Simulation summary

tetragonal YOF, missing yttrium atom
functional: r²SCAN with HSE06 band edges
unpaired electrons (charge +3): 0.00
unpaired electrons (charge +2): 1
unpaired electrons (charge +1): 0.00
unpaired electrons (charge 0): 1
unpaired electrons (charge -1): 0.00
unpaired electrons (charge -2): 1

CaTe₂O₅ (space group P2₁/c), oxygen-site nitrogen, site 4e at 0.2 0.52 0.85
functional: r²SCAN with HSE06 band edges
unpaired electrons (charge +3): 0.00
unpaired electrons (charge +2): 1
unpaired electrons (charge +1): 0.00
unpaired electrons (charge 0): 1
unpaired electrons (charge -1): 0.00

Na₂Li(NH₂)₃ (space group P4₂/m), missing lithium atom
functional: r²SCAN with HSE06 band edges
remark: further charges may be stable
unpaired electrons (charge 0): 1
unpaired electrons (charge -1): 0.00

Cu₄SnP₁₀ (space group R3m), hydrogen in an interstitial position
functional: r²SCAN with HSE06 band edges
unpaired electrons (charge +1): 0.00
unpaired electrons (charge 0): 1
unpaired electrons (charge -1): 0.00

SrSnS₃ (space group Pnma), sulfur-site nitrogen, site 4c at 0.47 0.25 0.1
functional: r²SCAN with HSE06 band edges
unpaired electrons (charge +1): 0.00
unpaired electrons (charge 0): 1
unpaired electrons (charge -1): 0.00

ordered In₀.₂Al₀.₈Sb (space group Imm2), missing antimony atom, site 2b at 0 0.5 0.22
functional: r²SCAN+rVV10 with HSE06 band edges
remark: further charges may be stable
unpaired electrons (charge +1): 0.00
unpaired electrons (charge -1): 0.00
unpaired electrons (charge -2): 1
unpaired electrons (charge -3): 0.00

ordered Sr₀.₅Ca₀.₅Se (space group P4/nmm), strontium self-interstitial
functional: r²SCAN+rVV10 with HSE06 band edges
remark: further charges may be stable
unpaired electrons (charge +2): 0.00
unpaired electrons (charge +1): 1

Zn₂Si₂SbAs₃ (space group C2), missing silicon atom
functional: r²SCAN with HSE06 band edges
remark: further charges may be stable
unpaired electrons (charge +2): 0.00
unpaired electrons (charge +1): 1
unpaired electrons (charge 0): 0.00
unpaired electrons (charge -2): 0.00
unpaired electrons (charge -3): 1

Ba₃V₂O₈ (space group R3̄m), barium-site lanthanum, site 6c at 0 0 0.21
functional: r²SCAN with HSE06 band edges
remark: further charges may be stable
unpaired electrons (charge +1): 0.00
unpaired electrons (charge 0): 1

orthorhombic perovskite CaHfS₃, hafnium antisite on the calcium site
functional: r²SCAN with HSE06 band edges
unpaired electrons (charge +2): 0.00
unpaired electrons (charge +1): 1
unpaired electrons (charge 0): 0.00

Cu₂CdSiTe₂Se₂ (space group Fmm2), cadmium-site indium
functional: r²SCAN+rVV10 with HSE06 band edges
unpaired electrons (charge +1): 0.00
unpaired electrons (charge 0): 1
unpaired electrons (charge -1): 0.00

zinc-blende Ge₀.₅Si₀.₅, germanium-site oxygen
functional: r²SCAN with HSE06 band edges
unpaired electrons (charge 0): 0.00
unpaired electrons (charge -1): 1
unpaired electrons (charge -2): 0.00

monoclinic HfO₂, oxygen-site carbon, site 4e at 0.43 0.17 0.66
functional: r²SCAN with HSE06 band edges
unpaired electrons (charge +4): 0.00
unpaired electrons (charge +3): 1
unpaired electrons (charge +2): 0.00
unpaired electrons (charge +1): 1
unpaired electrons (charge 0): 0.00
unpaired electrons (charge -1): 1

CaSi(BO3)2 (space group R-3), Al on Si's site
functional: r²SCAN with HSE06 band edges
unpaired electrons (charge +2): 1
unpaired electrons (charge +1): 0.00
unpaired electrons (charge 0): 1
unpaired electrons (charge -1): 0.00

PrInO3 (space group Pnma), O vacancy, site 8d at 0.2 0.56 0.69
functional: r²SCAN with HSE06 band edges
remark: further charges may be stable
unpaired electrons (charge +2): 0.00
unpaired electrons (charge +1): 1
unpaired electrons (charge 0): 0.00

ScTaO4 (space group Pnc2), O vacancy, site 4c at 0.19 0.21 0.29
functional: r²SCAN with HSE06 band edges
remark: further charges may be stable
unpaired electrons (charge +2): 0.00
unpaired electrons (charge +1): 1
unpaired electrons (charge 0): 0.00

Ag₃NSeO₃ (space group R3c), missing silver atom
functional: r²SCAN with HSE06 band edges
unpaired electrons (charge +1): 0.00
unpaired electrons (charge 0): 1

α-NdB₃O₆, oxygen-site nitrogen, site 8f at 0.11 0.11 0.71
functional: r²SCAN with HSE06 band edges
unpaired electrons (charge +2): 1
unpaired electrons (charge +1): 0.00
unpaired electrons (charge 0): 1
unpaired electrons (charge -1): 0.00

BiGaTeO6 (space group P312), Bi vacancy
functional: r²SCAN with HSE06 band edges
unpaired electrons (charge -2): 1
unpaired electrons (charge -3): 0.00

RbCu₂VS₄ (space group Ama2), copper antisite on the vanadium site
functional: r²SCAN with HSE06 band edges
unpaired electrons (charge 0): 2
unpaired electrons (charge -1): 3
unpaired electrons (charge -2): 2

AgZnAsO4 (space group I-4), Si on As's site
functional: r²SCAN with HSE06 band edges
remark: further charges may be stable
unpaired electrons (charge 0): 1
unpaired electrons (charge -1): 0.00

tetragonal PbTiO₃ (space group P4mm), titanium-site cobalt
functional: r²SCAN with HSE06 band edges
unpaired electrons (charge +1): 2
unpaired electrons (charge 0): 5
unpaired electrons (charge -1): 4
unpaired electrons (charge -2): 3

scheelite-type KTcO₄, technetium-site molybdenum
functional: r²SCAN with HSE06 band edges
remark: further charges may be stable
unpaired electrons (charge +1): 0.00
unpaired electrons (charge 0): 1
unpaired electrons (charge -1): 0.00

ZrS₃ (space group Cmcm), sulfur-site arsenic, site 8g at 0.2 0.91 0.25
functional: r²SCAN+rVV10 with HSE06 band edges
unpaired electrons (charge +3): 0.00
unpaired electrons (charge +2): 1
unpaired electrons (charge 0): 1
unpaired electrons (charge -1): 0.00

double perovskite Ba₂ScTaO₆ (space group Fm3̄m), missing scandium atom
functional: r²SCAN with HSE06 band edges
unpaired electrons (charge +3): 0.00
unpaired electrons (charge +2): 1
unpaired electrons (charge +1): 0.00
unpaired electrons (charge -3): 0.00

TiGeO₄ (space group Cmmm), germanium self-interstitial
functional: r²SCAN with HSE06 band edges
remark: further charges may be stable
unpaired electrons (charge +4): 0.00
unpaired electrons (charge +3): 1

ZnTe, tantalum in an interstitial position
functional: r²SCAN+rVV10 with HSE06 band edges
unpaired electrons (charge +2): 3
unpaired electrons (charge +1): 2
unpaired electrons (charge 0): 1
unpaired electrons (charge -1): 0.00

Ruddlesden–Popper Sr3Ti2O7 (space group I4/mmm), Li on Sr's site, site 4e at 0 0 0.18
functional: r²SCAN with HSE06 band edges
remark: further charges may be stable
unpaired electrons (charge +2): 1
unpaired electrons (charge -1): 0.00

Ti2Ni2GaSb (space group I-42d), O on Sb's site
functional: r²SCAN with HSE06 band edges
unpaired electrons (charge +1): 0.00
unpaired electrons (charge 0): 1

CuMg₂InS₄ (space group I4̄2m), indium-site tin
functional: r²SCAN with HSE06 band edges
unpaired electrons (charge +1): 0.00
unpaired electrons (charge 0): 1
unpaired electrons (charge -1): 0.00

NaCl-type SrS, strontium-site chromium
functional: r²SCAN+rVV10 with HSE06 band edges
unpaired electrons (charge +1): 3
unpaired electrons (charge 0): 4
unpaired electrons (charge -1): 5

La₂O₂(SO₄) (space group C2/c), lanthanum-site magnesium
functional: r²SCAN with HSE06 band edges
unpaired electrons (charge +2): 1
unpaired electrons (charge +1): 0.00
unpaired electrons (charge -1): 0.00